First-principles data

Co1 Ni1 Pd1 Ru1 Si8 (Cm) by PBEsol => volume of the unit cell 335.2 Å³, number of formula units Z 2, volume per atom 13.97 Å³
Al1 Ga1 Sc2 (Amm2) by HSE06 => volume of the unit cell 159.6 Å³, number of formula units Z 2